First-principles data

MACE-MPA-0+D3(BJ) (machine-learned potential) gives trigonal InGa3Te4 (P3m1, no. 156) a unit cell volume (8 atoms) of 244.5 Å³.
GGA-PBEsol gives orthorhombic Fe3Co (Immm, no. 71) a unit cell volume (Z = 2) of 88.46 Å³ and a volume per atom of 11.06 Å³.